Simulation summary

* (111) B20 ruthenium monosilicide surface, terminated by a half layer of Ru over 3 Si: r²SCAN workfunction 4.76 eV
* (001) primitive tetragonal YRh$_4$B$_4$ surface, terminated by Rh$_2$B$_2$ over Rh$_2$B$_2$: r²SCAN workfunction 4.81 eV
* (21$\bar{3}$4) Y$_6$AsO$_{12}$ surface in R$\bar{3}$, terminated by Y$_6$AsO$_{12}$ over Y$_6$AsO$_{12}$: r²SCAN workfunction 5.43 eV
* MgP2 in P43212, (100) surface, ending in P over P and Mg: r²SCAN workfunction 4.44 eV